Simulation summary

| compound | space group | system | functional | remark | result |
|---|---|---|---|---|---|
| Y$_{3}$CaAs$_{4}$ | P2/c | - | r2SCAN+rVV10 | - | electric field gradient (EFG) V$_{zz}$ at calcium nuclei 0.09 ×10²¹ V/m²; (V$_{xx}$ − V$_{yy}$)/V$_{zz}$ at the Ca site 0.09; magnitude of C$_{Q}$(Ca) 0.084 MHz; maximum calcium nuclear quadrupole resonance (NQR) frequency 0.018 MHz |
| vysotskite (PdS) | P42/m | Nd on Pd's site, site 4j at 0.47 0.26 0, in the growth that favours it most | r2SCAN with HSE06 band edges | further charges may be stable | formation energy in the +1 charge state with the Fermi level at the valence band maximum 0.40 eV; formation energy in the 0 charge state with the Fermi level at the valence band maximum 1.24 eV |
| V$_{3}$Cr$_{2}$TlS$_{8}$ | Cm | - | DFT-r2SCAN | - | absolute difference between majority- and minority-spin VBM energies 0.07 eV; width of the fully spin-polarized energy window above the CBM 0.06 eV |
| ordered WS$_{0.5}$Se$_{0.5}$Te | P3m1 | - | r2SCAN+rVV10 | - | atomic volume 22 Å3/atom |
| SnWO$_{4}$ (010)/ZnAl$_{2}$O$_{4}$ (111) | - | - | r2SCAN+rVV10 with HSE06 band edges | - | valence-band edge of SnWO$_{4}$ above that of ZnAl$_{2}$O$_{4}$ 1.78 eV; conduction-band edge of SnWO$_{4}$ above that of ZnAl$_{2}$O$_{4}$ -2.48 eV |
| ScMgCuSe$_{3}$ | P2$_{1}$/m | - | DFT-r2SCAN | - | elastic constant C$_{44}$ 13.2 GPa; elastic constant C$_{55}$ 32.0 GPa; elastic constant C$_{66}$ 4.8 GPa; elastic constant C$_{15}$ -1.8 GPa; elastic constant C$_{25}$ -0.9 GPa; elastic constant C$_{35}$ 0.3 GPa |
| Cu$_{3}$NaTe$_{2}$ | R$\bar{3}$m | holes | HSE06 with spin–orbit coupling | - | peak thermoelectric power factor per relaxation time at room temperature 3.8 ×10¹⁰ W/(m K² s); peak thermoelectric power factor per relaxation time at 600 K 14 ×10¹⁰ W/(m K² s); peak thermoelectric power factor per relaxation time at 900 K 33 ×10¹⁰ W/(m K² s) |
| DyFeO$_{3}$ (dysprosium orthoferrite) | Pnma | 600 K | r2SCAN+U | - | lattice thermal conductivity (κ$_{l}$) along [100] 2.9 W m⁻¹ K⁻¹; κ$_{lat}$ (b axis) 2.8 W m⁻¹ K⁻¹; c-axis lattice thermal conductivity 3.0 W m⁻¹ K⁻¹ |
| chopinite trimagnesium phosphate | P2$_{1}$/c | - | DFT-r2SCAN | - | root-mean-square displacement of Mg along one axis at 298 K 0.077 Å; root-mean-square displacement of P along one axis at 298 K 0.063 Å; root-mean-square displacement of O along one axis at 298 K 0.080 Å |
| Sr4Ta2O9 | P-3c1 | - | DFT-r2SCAN | - | F$_{vib}$ including zero-point energy at 50 K 58 meV atom⁻¹; F$_{vib}$ including zero-point energy at 100 K 55 meV atom⁻¹; F$_{vib}$ including zero-point energy at 200 K 43 meV atom⁻¹; F$_{vib}$ including zero-point energy at 298 K 23 meV atom⁻¹; F$_{vib}$ including zero-point energy at 600 K -77 meV atom⁻¹; F$_{vib}$ including zero-point energy at 1000 K -266 meV atom⁻¹ |
| Ag$_{3}$Co$_{3}$W$_{2}$ | Amm2 | - | MS2 | - | theoretical VBM–CBM gap 0.0 eV |
| SrP$_{3}$ | C2/m | - | r2SCAN with spin–orbit coupling | - | spin-splitting energy ΔE (VB) 0.00 meV; valence-band linear Rashba/Dresselhaus spin-splitting coefficient 0.00 eV Å; conduction-band spin splitting Δ$_{c}$ 0.00 meV; conduction-band spin-splitting coefficient α 0.00 eV Å |